r2SCAN+rVV10 run on GaBiCl4 (C2/c, no. 15) finished: magnitude of C_Q(Bi) = 61.6 MHz, highest pure quadrupole resonance frequency of bismuth = 9.68 MHz
r2SCAN meta-GGA run on ScMnAu4 (P4/mmm) finished: magnitude of C_Q(Mn) = 5.58 MHz, highest pure quadrupole resonance frequency of manganese = 1.67 MHz
r2SCAN+rVV10 run on GdInI6 (C2) finished: magnitude of C_Q(In) = 22.5 MHz, highest pure quadrupole resonance frequency of indium = 3.68 MHz
r2SCAN+rVV10 run on CsBSe2 (C2/c, no. 15) finished: magnitude of C_Q(B) = 0.153 MHz, highest pure quadrupole resonance frequency of boron = 0.081 MHz, Se-site V_zz = -27.1 ×10²¹ V/m², Se-site field-gradient asymmetry parameter = 0.73